First-principles data

| crystal | symmetry | case | functional | remark | maximum zone-center phonon frequency (no LO-TO splitting) [1/cm] |
|---|---|---|---|---|---|
| CaNi₃SiGe₃O₁₂ | R3̄ | - | PET-OMat-S (machine-learned potential) | without LO-TO splitting | 712 |
| CaSiPAs | I2₁2₁2₁ | - | PET-MAD-S 1.6 (machine-learned potential) | without LO-TO splitting | 489 |
| Ba₂Sr₂As₂O | I4/mmm | - | r²SCAN+rVV10 | without LO-TO splitting | 328 |
| BaSrAgBi | F4̄3m | under biaxial strain of +4.5% in the (111) plane | DFT (r2SCAN) | without LO-TO splitting | 101 |
| WMoS4 | P-6m2 | - | r²SCAN+rVV10 | without LO-TO splitting | 472 |
| Fe₂Co | Fd3̄m | using the Fe₂Pd cell parameters | PET-OMat-S (machine-learned potential) | without LO-TO splitting | 390 |
| 1T-palladium ditelluride | - | uniaxially strained by -1% along [112̄0] | DFT (r2SCAN) | without LO-TO splitting | 180 |
| Cs2LaLuS4 | P-3m1 | - | DFT (r2SCAN) | without LO-TO splitting | 280 |
| Zn₂AlBiO₆ | R3 | under biaxial strain of -3% in the (112̄0) plane | DFT (PBEsol) | without LO-TO splitting | 646 |
| TaCoCuAl | F-43m | - | DFT (PBEsol) | without LO-TO splitting | 303 |
| NaK₂F₃ | I4/mmm | - | DFT (PBEsol) | without LO-TO splitting | 304 |
| MoRh2Al | P4/mmm | - | hybrid DFT (HSE06) | without LO-TO splitting | 359 |